DFT results

IrRu₈ (No. 12) was studied in PET-OMat-S (machine-learned potential), where its volume of the conventional unit cell equals 249.9 Å³ and its number of formula units Z equals 2. Within PET-OMAD-S (machine-learned potential), BeZrSi (No. 194) is found to have a volume of the unit cell (6 atoms) of 85.42 Å³. Ti₆CSb (No. 148) was studied in TM, where its conventional cell volume (hexagonal axes, 24 atoms) equals 384.3 Å³. Within vdW-DF3-opt2, B1 KF is found to have a volume of the conventional unit cell (Z = 4) of 149.8 Å³. K₂Ca(CO₃)₂ (No. 166) was studied in rVV10, where its conventional cell volume (hexagonal axes, Z = 3) equals 453.1 Å³. Within r2SCAN+rVV10+SOC, CsK₃Zn₂Se₄ (No. 8) is found to have a volume of the conventional unit cell of 609.7 Å³ and a number of atoms in the cell of 20. Within DFT (r2SCAN), Zn₃PI₃ (No. 6) is found to have a volume of the conventional unit cell of 210.3 Å³, a number of formula units Z of 1 and a volume per atom of 30.04 Å³. BiSbSeTe₂ (No. 160) was studied in PET-MAD-S 1.6+D3(BJ) (machine-learned potential), where its cell volume (hexagonal axes) equals 475.9 Å³, its number of atoms in the cell equals 15 and its volume per atom equals 31.73 Å³. Ti4Co7Ge6 (Im-3m) was studied in RPBE, where its volume of the conventional unit cell equals 459.8 Å³, its number of formula units Z equals 2 and its volume per atom equals 13.52 Å³. BaZnOSe (No. 156) was studied in r2SCAN+rVV10, where its unit cell volume equals 90.48 Å³ and its number of formula units Z equals 1. Within r2SCAN+SOC, YC₆ (No. 166) is found to have a volume of the conventional unit cell (hexagonal axes) of 214.9 Å³ and a number of atoms in the cell of 21. CuGeNS (P63mc) was studied in DFT (r2SCAN), where its conventional cell volume (8 atoms) equals 162.0 Å³. AlN was studied in PET-OMat-S (machine-learned potential), where its conventional cell volume equals 42.53 Å³ and its number of atoms in the cell equals 4. TiTaSi (No. 139) was studied in PET-OMAD-S (machine-learned potential), where its conventional cell volume (Z = 4) equals 195.0 Å³. ScHBr₂ (No. 194) was studied in rev-vdW-DF2, where its unit cell volume (8 atoms) equals 153.7 Å³ and its volume per atom equals 19.21 Å³. Sr₂YRuO₆ (No. 148) was studied in MACE-MPA-0 (machine-learned potential), where its cell volume (hexagonal axes, 30 atoms) equals 425.3 Å³. In₄Ga₂P₃As₃ (No. 156) was studied in PET-OMAD-S (machine-learned potential), where its volume of the conventional unit cell equals 299.9 Å³ and its number of atoms in the cell equals 12. Within hybrid DFT (HSE06), KBa₂O₆Cl (No. 166) is found to have a conventional cell volume (hexagonal axes) of 419.8 Å³ and a number of atoms in the cell of 30. Ba₃Zn₂As₄ (No. 12) was studied in PET-OMat-S+D3(BJ) (machine-learned potential), where its cell volume (18 atoms) equals 496.2 Å³. Within DFT (r2SCAN), ScNb₃Sn₂C₂ (No. 156) is found to have a unit-cell volume (Z = 1) of 130.1 Å³. CoRh₂Se₃S (No. 166) was studied in DFT (PBEsol), where its cell volume (hexagonal axes, 42 atoms) equals 725.6 Å³ and its volume per atom equals 17.28 Å³. Within PBE+U, AgTi₂MnF₁₀ (No. 70) is found to have a volume of the unit cell of 1718 Å³ and a number of formula units Z of 8. Ni₁₀SnSb (No. 12) was studied in PET-OMat-S (machine-learned potential), where its unit cell volume equals 291.6 Å³, its number of formula units Z equals 2 and its volume per atom equals 12.15 Å³. Within DFT (r2SCAN), InGa3Sb2As2 (P3m1) is found to have a unit cell volume of 218.0 Å³ and a number of atoms in the cell of 8.